Calculated properties

crystal	symmetry	functional	50 K vibrational entropy [J/(mol K)]	100 K vibrational entropy [J/(mol K)]	200 K vibrational entropy [J/(mol K)]	298 K vibrational entropy [J/(mol K)]	600 K vibrational entropy [J/(mol K)]	1000 K vibrational entropy [J/(mol K)]
TiMo2AlC2 MAX phase	-	r2SCAN meta-GGA	3.0	21.6	68.4	108.6	198.0	270.6
K2Zn3O4	C2/c	r2SCAN meta-GGA	19.8	70.2	163.8	234.9	378.9	489.6